compound	space group	system	functional	remark	magnetic moment per atom [μ_B/atom]
BiAsO4	P21/m	-	r2SCAN+D4	-	0.0
(Se8IBr)(IBr)	P1	-	optB86b-vdW	-	0.0
Cr2 O6 V1	Cm, no. 8	-	r2SCAN+U	-	0.6
Ge1 Ni1 Zr1	F-43m, no. 216	on the lattice of TiNiGe	PBEsol	-	0.0
I3 Nb1 O1	C2, no. 5	-	r2SCAN+rVV10	-	0.0
Br2 Cl2 Se1	P2/c, no. 13	-	r2SCAN+rVV10	-	0.0
Co1 Cu1 F6	P2/c, no. 13	-	r2SCAN+U	-	0.0
O7 P2 Rb4	Cm, no. 8	-	r²SCAN	-	0.0
As4 Pt3 Th3	I-43d, no. 220	-	r2SCAN+rVV10	-	0.0
Os1 Ti1 W2	F-43m, no. 216	-	PBE	-	0.0
Ni2CoGa	I4/mmm	-	PBE	-	0.5
Cl2 Ga1 H2 Sb1	Imm2, no. 44	-	r2SCAN+D4	-	0.0
Co1 Sn1	Pm-3m, no. 221	-	LDA	-	0.2
Al1 Cr1 S4 Zn1	Imma, no. 74	-	r2SCAN+rVV10	-	0.4
NdPb5Sb4	R-3m	-	r2SCAN+rVV10	4f moments left out	0.0
WMo2Se2S4	P3m1	-	r2SCAN+D4	-	0.0
NaH2Se(SeH)	P21	-	r²SCAN	-	0.0
Fe1 Ni6 V1	P4/mmm, no. 123	-	r2SCAN+rVV10	-	0.6
BiMn6O8	Fm-3m	-	r²SCAN	-	0.0
CuHgSeI	Pna21	-	r2SCAN+rVV10	-	0.0
Mg3GeN	Pm-3m	-	PBEsol	-	0.0
N4 Na2 Nb1 V1	P4mm, no. 99	-	r²SCAN	-	0.0
Ag1 Li1 Po1	F-43m, no. 216	-	r2SCAN+rVV10	-	0.0
orthorhombic LaInO3	Pnma, no. 62	-	HSE06	-	0.0
Cu4 Sc3 Sn4	P-43m, no. 215	-	PBE	-	0.0
Be5 Pt1	P63mc, no. 186	-	r²SCAN	-	0.0
Ba1 Cu1 Te3 Y1	Cmcm, no. 63	-	r2SCAN+rVV10	-	0.0
Al1 Cl1 S1	P21/c, no. 14	-	r2SCAN+rVV10	-	0.0
Ca1 K1 Sb1	P4/nmm, no. 129	-	r2SCAN+rVV10	-	0.0
Cu2 S2 Tl1	I4/mmm, no. 139	-	r2SCAN+rVV10	-	0.0
In12 Mg11 O44 Y10	P1, no. 1	-	r²SCAN	-	0.0
Mg2 P4 Si1 Sn1	I-4, no. 82	-	r2SCANh	-	0.0